Calculated properties

Within r²SCAN+U, Cs4Fe2O5 [C2/c] is found to have a unit cell volume of 995.3 Å³ and a number of formula units Z of 4.

Zr3TiN4O2 [Cm] was studied in DFT (PBEsol), where its cell volume V equals 257.7 Å³ and its number of formula units Z equals 2.